Computed values

With DFT (r2SCAN), we obtain for K5PaO5 (potassium protactinium oxide) [C2/m, #12] a hole effective mass at 26° from [101] of 2.9 m_0, a hole effective mass along the b axis of 6.9 m_0 and a hole effective mass at 5° from [10−1] of 9.7 m_0.
Calculations on LaAlV2O8 (lanthanum aluminum vanadium oxide) [P-3m1, #164] with DFT (r2SCAN) yield an EFG tensor eigenvalue V_zz for La of -32.4 ×10²¹ V/m², a η_Q(La) of 0.00, a La NQCC (absolute value) of 161 MHz, a La NQR frequency ν_NQR (highest line) of 34.6 MHz, an EFG tensor eigenvalue V_zz for Al of -0.61 ×10²¹ V/m² and a η_Q(Al) of 0.00.
With DFT (r2SCAN), we obtain for ZnSr2SbO6 [P2_1/c, #14] a Zn NQCC (absolute value) of 0.496 MHz, a Zn NQR frequency ν_NQR (highest line) of 0.133 MHz, an EFG tensor eigenvalue V_zz for Sb of 1.14 ×10²¹ V/m², a η_Q(Sb) of 0.44, a Sb NQCC (absolute value) of 14.9 MHz and a Sb NQR frequency ν_NQR (highest line) of 4.33 MHz.
With DFT (r2SCAN), we obtain for VCr2C [Cmcm] an average second-order on-site IFC of V atoms of 176 N/m, an average second-order on-site IFC of Cr atoms of 276 N/m and an average second-order on-site IFC of C atoms of 204 N/m.
With DFT (r2SCAN), we obtain for the Ti-Ru-Rh compound Ti3Ru2Rh [P4/mmm, #123] a L* of 79, a CIE 1976 a* coordinate of 2, a CIELAB b* (+ yellow, − blue) of -4 and a colour coordinate C* (CIELAB) of 4.
Calculations on the Hf-Pd-Zn compound HfPd5Zn4 [P4/mmm, #123] with DFT (r2SCAN) yield a Hf 5d electron count per atom (filled states) of 3.0, a band center ε_5d − E_F of occupied Hf states of -2.64 eV, a Pd 4d electron count per atom (filled states) of 9.5, a band center ε_4d − E_F of occupied Pd states of -3.50 eV, a Zn 3d electron count per atom (filled states) of 10 and a band center ε_3d − E_F of occupied Zn states of -7.53 eV.
Calculations on TiGe2 (titanium germanide) [I4/mmm, #139] (on the lattice of MoGe2) with DFT (PBEsol) yield an electronic DOS in a window of about ±0.2 eV centered on the Fermi energy of 0.866 states/eV per atom and an average electron speed at the Fermi level of 4.323 10⁵ m/s.
With r²SCAN+U, we obtain for Rb3CaNp2O9 [P3m1] a NN Np–O separation of 1.96 Å, a NN Ca–O separation of 2.33 Å and a NN Rb–O separation of 3.02 Å.